DFT results

compound & symmetry & system & theory & remark & result \\
\hline
Rb$_{2}$NaAl$_{6}$F$_{21}$ & C2, #5 & O$_{F}$, Wyckoff position 4c at (0.03, 0.65, 0.29) & r2SCAN with HSE06 band edges & By its imaginary polar vibration the perfect crystal would distort at 0 K, and these numbers are for the undistorted form & ZPL position for electron capture by a center of charge 0 5.23 eV; relaxation energy E$_{rel}$ (electron capture, initial charge 0) 2.35 eV; mean phonon energy E$_{ph}$ for capture of an electron by the 0 charge state 64 meV; Huang–Rhys factor (lower bound) for electron capture in the 0 charge state 36.9; PL band maximum ħω_max for radiative capture of a CBM electron in charge state 0 2.88 eV \\
ordered Ga$_{0.5}$Al$_{0.5}$F$_{3}$ & R$\bar{3}$, #148 & Pm$_{Ga}$ & r2SCAN with HSE06 band edges & further charges may be stable & ZPL position for electron capture by a center of charge +1 6.74 eV; relaxation energy E$_{rel}$ (electron capture, initial charge +1) 2.53 eV; mean phonon energy E$_{ph}$ for capture of an electron by the +1 charge state 59 meV; Huang–Rhys factor (lower bound) for electron capture in the +1 charge state 42.7; PL band maximum ħω_max for radiative capture of a CBM electron in charge state +1 4.22 eV \\
CuAl3As2Se2 & P-4m2 & Al on Cu's site & r2SCAN with HSE06 band edges & further charges may be stable & zero-phonon line (ZPL) for hole capture at q = 0 1.16 eV; lattice relaxation energy for hole capture by the 0 charge state 0.47 eV; mean phonon energy of the q → q + 1 hole-capture transition with q = 0 30 meV; lower bound on the electron–phonon coupling strength (Huang–Rhys S) for hole capture at defect charge 0 15.6; classical barrier for nonradiative hole capture in charge state 0 0.25 eV; luminescence peak if a centre of charge 0 captures a hole radiatively 0.69 eV \\
In$_{2}$Se$_{3}$ & Imm2, #44 & Mg$_{In}$ & r2SCAN+rVV10 with HSE06 band edges & further charges may be stable & ZPL position for electron capture by a center of charge 0 0.61 eV; relaxation energy E$_{rel}$ (electron capture, initial charge 0) 0.47 eV; mean phonon energy E$_{ph}$ for capture of an electron by the 0 charge state 17 meV; Huang–Rhys factor (lower bound) for electron capture in the 0 charge state 27.5; classical electron capture barrier ΔE$_{b}$ (initial charge 0) 0.01 eV \\
rhombohedral AlF$_{3}$ & - & Al$_{i}$ & r2SCAN with HSE06 band edges & further charges may be stable & zero-phonon line (ZPL) for hole capture at q = +2 6.22 eV; lattice relaxation energy for hole capture by the +2 charge state 3.20 eV; mean phonon energy of the q → q + 1 hole-capture transition with q = +2 50 meV; lower bound on the electron–phonon coupling strength (Huang–Rhys S) for hole capture at defect charge +2 63.4; classical barrier for nonradiative hole capture in charge state +2 0.71 eV; luminescence peak if a centre of charge +2 captures a hole radiatively 3.02 eV \\
Na$_{2}$PtSe$_{2}$ & Cmc2$_{1}$, #36 & H$_{i}$ & r2SCAN with HSE06 band edges & - & zero-phonon line (ZPL) for hole capture at q = 0 1.13 eV; lattice relaxation energy for hole capture by the 0 charge state 1.03 eV \\
rutile TiO2 & P42/mnm & F on O's site & DFT-HSE06 & further charges may be stable & zero-phonon line (ZPL) for hole capture at q = 0 3.13 eV; lattice relaxation energy for hole capture by the 0 charge state 0.97 eV; mean phonon energy of the q → q + 1 hole-capture transition with q = 0 80 meV; lower bound on the electron–phonon coupling strength (Huang–Rhys S) for hole capture at defect charge 0 12.2; classical barrier for nonradiative hole capture in charge state 0 1.20 eV; luminescence peak if a centre of charge 0 captures a hole radiatively 2.16 eV \\
zinc-blende ZnSe & F-43m & Ti on Zn's site & r2SCAN with HSE06 band edges & - & zero-phonon line (ZPL) for hole capture at q = 0 1.47 eV; lattice relaxation energy for hole capture by the 0 charge state 0.31 eV; mean phonon energy of the q → q + 1 hole-capture transition with q = 0 24 meV; lower bound on the electron–phonon coupling strength (Huang–Rhys S) for hole capture at defect charge 0 12.6; classical barrier for nonradiative hole capture in charge state 0 1.09 eV; luminescence peak if a centre of charge 0 captures a hole radiatively 1.16 eV \\
ordered Mg$_{0.2}$Cd$_{0.8}$S & I$\bar{4}$, #82 & Li$_{Mg}$ & r2SCAN+rVV10 with HSE06 band edges & - & ZPL position for electron capture by a center of charge 0 2.14 eV; relaxation energy E$_{rel}$ (electron capture, initial charge 0) 0.61 eV; mean phonon energy E$_{ph}$ for capture of an electron by the 0 charge state 22 meV; Huang–Rhys factor (lower bound) for electron capture in the 0 charge state 27.1; classical electron capture barrier ΔE$_{b}$ (initial charge 0) 0.96 eV; PL band maximum ħω_max for radiative capture of a CBM electron in charge state 0 1.53 eV \\
Bi$_{10}$Mo$_{3}$O$_{24}$ & C2, #5 & Va$_{O}$, Wyckoff position 4c at (0.11, 0.76, 0.42) & r2SCAN with HSE06 band edges & further charges may be stable & zero-phonon line (ZPL) for hole capture at q = +1 2.77 eV; lattice relaxation energy for hole capture by the +1 charge state 0.89 eV; mean phonon energy of the q → q + 1 hole-capture transition with q = +1 70 meV; classical barrier for nonradiative hole capture in charge state +1 0.99 eV; luminescence peak if a centre of charge +1 captures a hole radiatively 1.88 eV; full width at half maximum of the emission band at 300 K for hole capture at charge +1 0.63 eV \\
PtS & P42/mmc & interstitial S & r2SCAN with HSE06 band edges & - & ZPL position for electron capture by a center of charge +1 0.91 eV; relaxation energy E$_{rel}$ (electron capture, initial charge +1) 0.29 eV; mean phonon energy E$_{ph}$ for capture of an electron by the +1 charge state 14 meV; Huang–Rhys factor (lower bound) for electron capture in the +1 charge state 20.5; classical electron capture barrier ΔE$_{b}$ (initial charge +1) 0.33 eV; PL band maximum ħω_max for radiative capture of a CBM electron in charge state +1 0.62 eV \\
YBiO$_{3}$ & R3c, #161 & N$_{O}$ & r2SCAN with HSE06 band edges & further charges may be stable & ZPL position for electron capture by a center of charge 0 3.00 eV; relaxation energy E$_{rel}$ (electron capture, initial charge 0) 0.99 eV; mean phonon energy E$_{ph}$ for capture of an electron by the 0 charge state 43 meV; Huang–Rhys factor (lower bound) for electron capture in the 0 charge state 23.3; classical electron capture barrier ΔE$_{b}$ (initial charge 0) 1.02 eV; PL band maximum ħω_max for radiative capture of a CBM electron in charge state 0 2.01 eV \\
α-BeCl2 & Ibam & S on Cl's site & r2SCAN+rVV10 with HSE06 band edges & - & ZPL position for electron capture by a center of charge 0 4.29 eV; relaxation energy E$_{rel}$ (electron capture, initial charge 0) 0.66 eV; mean phonon energy E$_{ph}$ for capture of an electron by the 0 charge state 69 meV; Huang–Rhys factor (lower bound) for electron capture in the 0 charge state 9.6; classical electron capture barrier ΔE$_{b}$ (initial charge 0) 4.98 eV; PL band maximum ħω_max for radiative capture of a CBM electron in charge state 0 3.63 eV \\
Ca$_{3}$AsCl$_{3}$ & Pm$\bar{3}$m, #221 & C$_{As}$ & r2SCAN+rVV10 with HSE06 band edges & - & ZPL position for electron capture by a center of charge 0 1.61 eV; relaxation energy E$_{rel}$ (electron capture, initial charge 0) 0.66 eV; mean phonon energy E$_{ph}$ for capture of an electron by the 0 charge state 30 meV; Huang–Rhys factor (lower bound) for electron capture in the 0 charge state 22.2; classical electron capture barrier ΔE$_{b}$ (initial charge 0) 0.34 eV; PL band maximum ħω_max for radiative capture of a CBM electron in charge state 0 0.95 eV \\
BaAgScTe$_{2}$Se & Cmcm, #63 & Va$_{Te}$ & r2SCAN+rVV10 with HSE06 band edges & further charges may be stable; By its imaginary polar vibration the perfect crystal would distort at 0 K, and these numbers are for the undistorted form & ZPL position for electron capture by a center of charge +1 0.70 eV; relaxation energy E$_{rel}$ (electron capture, initial charge +1) 0.47 eV; mean phonon energy E$_{ph}$ for capture of an electron by the +1 charge state 13 meV; Huang–Rhys factor (lower bound) for electron capture in the +1 charge state 35.1; classical electron capture barrier ΔE$_{b}$ (initial charge +1) 0.03 eV \\
defect chalcopyrite ZnGa$_{2}$Se$_{4}$ & I$\bar{4}$, #82 & Zn$_{Ga}$, Wyckoff 2b, (x, y, z) = (0, 0, 0.5) & r2SCAN with HSE06 band edges & further charges may be stable & ZPL position for electron capture by a center of charge 0 2.03 eV; relaxation energy E$_{rel}$ (electron capture, initial charge 0) 0.37 eV; mean phonon energy E$_{ph}$ for capture of an electron by the 0 charge state 18 meV; Huang–Rhys factor (lower bound) for electron capture in the 0 charge state 20.0; classical electron capture barrier ΔE$_{b}$ (initial charge 0) 1.88 eV; PL band maximum ħω_max for radiative capture of a CBM electron in charge state 0 1.66 eV \\
Zn2TeS & Cm & interstitial H & r2SCAN with HSE06 band edges & - & zero-phonon line (ZPL) for hole capture at q = 0 1.48 eV; lattice relaxation energy for hole capture by the 0 charge state 1.65 eV \\
HP-clinoenstatite MgSiO$_{3}$ & - & Ce$_{Mg}$, Wyckoff 4e, x = 0, y = 0.73, z = 0.25 & r2SCAN with HSE06 band edges & - & ZPL position for electron capture by a center of charge +2 4.56 eV; relaxation energy E$_{rel}$ (electron capture, initial charge +2) 0.98 eV; mean phonon energy E$_{ph}$ for capture of an electron by the +2 charge state 92 meV; Huang–Rhys factor (lower bound) for electron capture in the +2 charge state 10.7; classical electron capture barrier ΔE$_{b}$ (initial charge +2) 3.27 eV; PL band maximum ħω_max for radiative capture of a CBM electron in charge state +2 3.58 eV \\
Cs$_{2}$Sn(NH$_{2}$)$_{6}$ & P$\bar{3}$, #147 & Va$_{N}$ & r2SCAN+rVV10 with HSE06 band edges & - & zero-phonon line (ZPL) for hole capture at q = 0 3.10 eV; lattice relaxation energy for hole capture by the 0 charge state 1.39 eV; mean phonon energy of the q → q + 1 hole-capture transition with q = 0 48 meV; lower bound on the electron–phonon coupling strength (Huang–Rhys S) for hole capture at defect charge 0 29.1; classical barrier for nonradiative hole capture in charge state 0 0.53 eV; luminescence peak if a centre of charge 0 captures a hole radiatively 1.71 eV \\
BaSb2B2O7 & R32 & Sm on Sb's site & r2SCAN with HSE06 band edges & - & ZPL position for electron capture by a center of charge +1 3.02 eV; relaxation energy E$_{rel}$ (electron capture, initial charge +1) 1.30 eV; mean phonon energy E$_{ph}$ for capture of an electron by the +1 charge state 81 meV; classical electron capture barrier ΔE$_{b}$ (initial charge +1) 0.57 eV; PL band maximum ħω_max for radiative capture of a CBM electron in charge state +1 1.72 eV; emission FWHM at 300 K for electron capture in charge state +1 0.80 eV \\
BiScS$_{3}$ & P2$_{1}$/m, #11 & Va$_{Bi}$ & r2SCAN+rVV10 with HSE06 band edges & further charges may be stable & zero-phonon line (ZPL) for hole capture at q = 0 1.09 eV; lattice relaxation energy for hole capture by the 0 charge state 0.63 eV; mean phonon energy of the q → q + 1 hole-capture transition with q = 0 17 meV; lower bound on the electron–phonon coupling strength (Huang–Rhys S) for hole capture at defect charge 0 37.3; classical barrier for nonradiative hole capture in charge state 0 0.08 eV; luminescence peak if a centre of charge 0 captures a hole radiatively 0.46 eV \\
α-NdB$_{3}$O$_{6}$ & - & C$_{O}$, crystallographic site 8f, atomic coordinates (0.1, 0.31, 0.99) & r2SCAN with HSE06 band edges & further charges may be stable & zero-phonon line (ZPL) for hole capture at q = -2 4.09 eV; lattice relaxation energy for hole capture by the -2 charge state 1.11 eV; mean phonon energy of the q → q + 1 hole-capture transition with q = -2 110 meV; lower bound on the electron–phonon coupling strength (Huang–Rhys S) for hole capture at defect charge -2 10.0; classical barrier for nonradiative hole capture in charge state -2 2.01 eV; luminescence peak if a centre of charge -2 captures a hole radiatively 2.98 eV \\
ZnGa$_{2}$S$_{4}$ & P$\bar{4}$2m, #111 & Zn$_{Ga}$ & r2SCAN with HSE06 band edges & further charges may be stable & ZPL position for electron capture by a center of charge 0 2.45 eV; relaxation energy E$_{rel}$ (electron capture, initial charge 0) 0.43 eV; mean phonon energy E$_{ph}$ for capture of an electron by the 0 charge state 26 meV; Huang–Rhys factor (lower bound) for electron capture in the 0 charge state 17.0; classical electron capture barrier ΔE$_{b}$ (initial charge 0) 2.35 eV; PL band maximum ħω_max for radiative capture of a CBM electron in charge state 0 2.02 eV \\
KNaTe & Pnma, #62 & Sb$_{Te}$ & r2SCAN+rVV10 with HSE06 band edges & - & zero-phonon line (ZPL) for hole capture at q = -1 1.47 eV; lattice relaxation energy for hole capture by the -1 charge state 0.41 eV; mean phonon energy of the q → q + 1 hole-capture transition with q = -1 20 meV; lower bound on the electron–phonon coupling strength (Huang–Rhys S) for hole capture at defect charge -1 20.9; classical barrier for nonradiative hole capture in charge state -1 0.67 eV; luminescence peak if a centre of charge -1 captures a hole radiatively 1.05 eV \\